First-principles data

CePd3Se4 (Pm-3n, #223); r2SCAN+rVV10; density ρ 7.47 g cm⁻³; formation energy ΔEcp relative to the most competing phases -12 meV per atom; E_coh 4.51 eV per atom; DOS(EF) 0.46 per eV per atom
HeAs2O3 (Fd-3m, #227); r2SCAN+rVV10; energy above the convex hull 14 meV per atom; E_coh 3.51 eV per atom; density ρ 3.83 g cm⁻³